tetragonal Be4SiO3N2 (I-4m2, tetragonal) by r2SCAN, harmonic, at constant volume -> isochoric heat capacity at 298 K from r2SCAN harmonic lattice dynamics 126 J/(mol K)
tetragonal MgMoPt6 (P4/mmm, tetragonal) by PBEsol+DMFT -> Sommerfeld parameter γ 15.720 mJ/(mol K²)
rhombohedral Cu3VSeS3 (R3m, rhombohedral) by DFT (r2SCAN) -> phonon entropy at 50 K 24.8 J/(mol K), phonon entropy at 100 K 74.4 J/(mol K), phonon entropy at 200 K 165.6 J/(mol K), phonon entropy at 298 K 232.8 J/(mol K), phonon entropy at 600 K 364.0 J/(mol K), phonon entropy at 1000 K 464.0 J/(mol K)
tetragonal La8Rh5Cu (I-4, tetragonal) by DFT (r2SCAN) -> energy above hull (E_hull) 5 meV/atom, E_coh 5.11 eV per atom, DOS at EF 0.27 per eV per atom, band-structure Sommerfeld coefficient γ_band 8.8 mJ/(mol K²), calculated density 7.63 g/cm^3